Fr2CdH4 (Pnma)
functional: r2SCAN
conventional cell volume (28 atoms): 695.5 Å³

Ti$_{3}$FeRh$_{2}$ (P4/mmm, no. 123)
functional: LDA
conventional cell volume (Z = 1): 80.57 Å³
volume per atom: 13.43 Å³

BiCuPdSe3 (P212121)
functional: r2SCAN
conventional cell volume: 555.1 Å³
number of atoms in the cell: 24
volume per atom: 23.13 Å³

Zn4S3Se (P3m1)
functional: PET-OMat-S+D3(BJ) (machine-learned potential)
conventional cell volume: 162.1 Å³
number of formula units Z: 1

C$_{7}$H$_{24}$NNaO$_{5}$S$_{2}$ (P-1, no. 2)
functional: r²SCAN+rVV10
conventional cell volume: 717.6 Å³
number of formula units Z: 2

MgSi$_{2}$O$_{5}$ (Ima2, no. 46)
functional: HSEsol
conventional cell volume (Z = 8): 762.2 Å³

NbWSi$_{4}$ (Cmmm, no. 65)
functional: PBEsol
conventional cell volume: 166.5 Å³
number of atoms in the cell: 12
volume per atom: 13.88 Å³

Al$_{4}$N$_{3}$P (P-6m2, no. 187)
functional: PBE+D3(BJ)
conventional cell volume: 106.2 Å³
number of formula units Z: 1

Mg$_{4}$GaSn (P4/mmm, no. 123)
functional: r²SCAN+D3(BJ)-ATM
conventional cell volume (Z = 1): 142.3 Å³

Sc$_{2}$ZrNiCu$_{2}$Ga$_{3}$ (Amm2, no. 38)
functional: vdW-DF3-opt1
conventional cell volume (Z = 2): 279.8 Å³
volume per atom: 15.55 Å³

LuNi (Pm-3m, no. 221)
functional: LDA
conventional cell volume (2 atoms): 33.09 Å³

Ba2CuF6 (Cmce)
functional: PBE
conventional cell volume: 576.0 Å³
number of formula units Z: 4

manganese(II) aluminate spinel
functional: r²SCAN+U+rVV10
conventional cell volume (56 atoms): 549.9 Å³

Ca$_{3}$La$_{2}$N$_{4}$ (P-1, no. 2)
functional: r2SCAN
conventional cell volume (18 atoms): 349.0 Å³

InGa$_{4}$P$_{4}$Sb (R3m, no. 160)
functional: PET-OMAD-S (machine-learned potential)
conventional cell volume (hexagonal axes): 680.8 Å³
number of atoms in the cell: 30
volume per atom: 22.69 Å³

Ba2InSbSe5 (Cmc21)
functional: revPBE
conventional cell volume: 1157 Å³
number of formula units Z: 4

TiPdAgIn (F-43m, no. 216)
functional: PBEsol
conventional cell volume (Z = 4): 266.5 Å³
volume per atom: 16.66 Å³

Cd$_{4}$TeO$_{7}$ (F-43m, no. 216)
functional: LDA
remark: doubtful
conventional cell volume: 745.1 Å³
number of formula units Z: 4

PtAg (Pmmn, no. 59)
functional: AM05
conventional cell volume: 62.67 Å³
number of formula units Z: 2

SrLa$_{2}$Au (P4mm, no. 99)
functional: SG4
conventional cell volume: 130.0 Å³
number of atoms in the cell: 4
volume per atom: 32.50 Å³

Y$_{8}$AsP$_{3}$Sb$_{4}$ (I4/mmm, no. 139)
functional: PBEsol
conventional cell volume: 819.8 Å³
number of formula units Z: 2

Mg$_{2}$Zr$_{3}$N$_{5}$ (I4/mmm, no. 139)
functional: PBEsol
conventional cell volume (Z = 2): 226.4 Å³

CsKAsP$_{2}$ (Fmmm, no. 69)
functional: r2SCAN
conventional cell volume: 1366 Å³
number of atoms in the cell: 40

Cs$_{2}$NaInBr$_{2}$Cl$_{4}$ (I4/mmm, no. 139)
functional: LDA
conventional cell volume (20 atoms): 578.3 Å³
volume per atom: 28.91 Å³

Mn$_{4}$Ir$_{2}$PtGa (Imm2, no. 44)
functional: r2SCAN
conventional cell volume (Z = 2): 226.9 Å³

Pb$_{2}$Cd$_{3}$STe$_{4}$ (R3m, no. 160)
functional: rMS-RPBEl
conventional cell volume (hexagonal axes): 1153 Å³
number of formula units Z: 3
volume per atom: 38.44 Å³

copper scandium oxide (CuScO$_{2}$) (C2/m, no. 12)
functional: LDA
conventional cell volume (Z = 2): 97.18 Å³

copper monoiodide (CuI) (Pmm2, no. 25)
functional: vdW-DF-cx
conventional cell volume: 315.0 Å³
number of atoms in the cell: 12

Cs$_{2}$PdMgBr$_{6}$ (I4/mmm, no. 139)
functional: PET-MAD-S 1.6 (machine-learned potential)
conventional cell volume: 644.0 Å³
number of atoms in the cell: 20

raspite-type lead tungsten oxide
functional: r2SCAN
conventional cell volume: 363.8 Å³
number of formula units Z: 4

SnSi$_{5}$ (P31m, no. 157)
functional: r2SCAN
conventional cell volume (Z = 2): 266.7 Å³

CdGa$_{4}$Sb$_{4}$S (R3m, no. 160)
functional: PBEsol
conventional cell volume (hexagonal axes, 30 atoms): 835.4 Å³